DFT results

Hf2TiPd4Sb4 (space group Pm, no. 6); r²SCAN; electrons per atom (filled shells, Sb 5s): 1.5; band centre from the Fermi level (filled shells, Sb 5s): -10.26 eV; electrons per atom (filled shells, Sb 5p): 3.6; band centre from the Fermi level (filled shells, Sb 5p): -3.75 eV
SrNiSb (space group P-6m2); r2SCAN+rVV10; colour CIELAB (L*): 72; colour CIELAB (a*): -12; colour CIELAB (b*): 24; colour CIELAB (C*): 27
Nb3B4(101) [Immm]/Lu2O3(110) [Ia-3]; r2SCAN+rVV10; shortest distance across: 1.97 Å; interface dipole: 1.78 eV
Zr3Ta3N (space group Fd-3m, no. 227); r²SCAN; field gradient Vzz (Zr): 5.48 ×10²¹ V/m²; field gradient's asymmetry (Zr): 0.99; quadrupole coupling size (Zr): 23.3 MHz; highest NQR line (Zr): 6.18 MHz; field gradient Vzz (N): 0.63 ×10²¹ V/m²; field gradient's asymmetry (N): 0.00
ScPt2Ga2 (space group P2_1/m, no. 11); r²SCAN; absorption of a small sphere in water (400 to 700 nm): 13 μm²/μm³; absorption of a small sphere in water (700 to 1350 nm): 6.3 μm²/μm³
PbAlBrCl4 (space group C2/m); r2SCAN+rVV10 shifted to the HSE06 gap; refractive index at 589 nm (along b): 1.78; refractive index at 589 nm (at 22° from a): 1.83; refractive index at 589 nm (at 44° from c): 1.87
MgPd5Bi (space group P4/mmm, no. 123); r²SCAN; mean Bader basin volume (Mg): 5.4 Å³; mean Bader basin volume (Pd): 19.0 Å³; mean Bader basin volume (Bi): 21.9 Å³
La2RhAgC (space group P4/mmm, no. 123); r²SCAN; unscreened plasma energy of free electrons: 3.88 eV; least unscreened plasma energy over polarisations: 3.66 eV; lowest plasmon: 7.75 eV; plasmonic quality −ε1/ε2 at 633 nm: 0.10; sunlight absorbed by an opaque piece: 47 %; daylight through a 10 nm film: 30 %
V5Cr4Ni (space group P4/mmm, no. 123); r²SCAN; shear modulus: 65.2 GPa; Young's modulus: 170 GPa; Poisson ratio: 0.30; density: 6.87 g/cm³; hydrostatic bulk modulus: 145 GPa; universal anisotropy index: 0.59
Sr5NbN4F2 (space group Amm2); r²SCAN; mean Bader charge (Sr): 1.44 e; mean Bader charge (Nb): 2.24 e; mean Bader charge (N): -1.82 e
TiTaCr (space group Imma, no. 74); r²SCAN; net magnetic moment: 0.0 μB per atom
Fm-3m CdO(100) on F-43m GaAs(110); r2SCAN+rVV10; work of separation: 0.707 J/m²; shortest distance across: 1.86 Å
Zr2TaC3 (space group I4/mmm, no. 139); r²SCAN; quadrupole coupling size (Ta): 1609 MHz; highest NQR line (Ta): 345 MHz
K2MgNpSe4 (space group P2/m, no. 10); r2SCAN+rVV10 shifted to the HSE06 gap; calculated onset above band gap: 0.37 eV; onset of direct absorption at 10 per μm: 2.97 eV; direct absorption at 589 nm: 0.00 per μm; efficiency of an ideal solar cell 0.5 μm thick by direct absorption: 10.8 %
AuInZrS3 (space group Cmcm); r²SCAN; elastic constant (C11): 104 GPa; elastic constant (C12): 37.3 GPa; elastic constant (C13): 37.0 GPa; elastic constant (C22): 63.4 GPa; elastic constant (C23): 45.9 GPa; elastic constant (C33): 168 GPa
RbSr4(BO3)3 (space group Ama2, no. 40), electrons in the conduction band; r2SCAN + SOC; Seebeck coefficient at 300 K (doping 1e+18 per cm³): -400 μV/K; Seebeck coefficient at 300 K (doping 1e+19 per cm³): -210 μV/K; Seebeck coefficient at 300 K (doping 1e+20 per cm³): -66 μV/K
BaPdSi (space group P213), electrons; r2SCAN + SOC (remark: The undoped crystal's own electrons and holes change the coefficient by 10 μV/K or more up to 10²¹ per cm³ at 300 K, up to 10²¹ at 600 K and up to 10²¹ at 900 K, and the second set's often at heavier doping and lower temperature too. Those values, of which some even have their sign reversed, hang on the overlap, and on giving electrons and holes the same relaxation time. HSE06 gives these bands no gap); Seebeck coefficient at 900 K (doping 1e+18 per cm³): 24 μV/K; Seebeck coefficient at 900 K (doping 1e+19 per cm³): 24 μV/K; Seebeck coefficient at 900 K (doping 1e+20 per cm³): 24 μV/K; Seebeck coefficient at 900 K (doping 1e+21 per cm³): 17 μV/K
ZrNi6Al (space group P4/mmm, no. 123), under 16 GPa pressure; PBEsol; lowest optical phonon at the zone centre (negative if imaginary): 161.4 cm⁻¹
Sc3BiPO (space group P2_1/m, no. 11); r²SCAN; electrons per atom (filled shells, Sc 3d): 1.7; band centre from the Fermi level (filled shells, Sc 3d): -3.20 eV; electrons per atom (filled shells, Bi 6s): 1.7; band centre from the Fermi level (filled shells, Bi 6s): -11.29 eV; electrons per atom (filled shells, Bi 6p): 4.1; band centre from the Fermi level (filled shells, Bi 6p): -2.68 eV
Tl2PbHgCl4 (space group C2/m, no. 12); HSE06; calculated least direct gap: 3.07 eV; calculated band gap with spin-orbit coupling: 2.06 eV; calculated least direct gap with spin-orbit coupling: 2.71 eV
M-YTaO4 (space group C2/c, no. 15), Ta-site Co; r2SCAN with HSE06 band edges; zero phonon line (electron capture at charge -1): 3.26 eV; relaxation energy (electron capture at charge -1): 0.89 eV; mean phonon energy (electron capture at charge -1): 69 meV; lower bound on the Huang Rhys factor (electron capture at charge -1): 12.9; classical barrier to nonradiative capture (electron capture at charge -1): 1.58 eV; emission peak if radiative (electron capture at charge -1): 2.37 eV
RbNa2Mn3(P2O7)2Cl (space group C2/c, no. 15); r2SCAN+U; quadrupole coupling size (Na): 2.33 MHz; highest NQR line (Na): 1.18 MHz; field gradient Vzz (Cl): -6.46 ×10²¹ V/m²; field gradient's asymmetry (Cl): 0.33; quadrupole coupling size (Cl): 12.8 MHz; highest NQR line (Cl): 6.49 MHz
La2TiN2S2 (space group I4/mmm, no. 139); r²SCAN; volume: 18 Å³ per atom
BaCd2C3N6 (space group C2/m, no. 12); PET-MAD-S 1.6 (machine-learned potential); bulk modulus: 75 GPa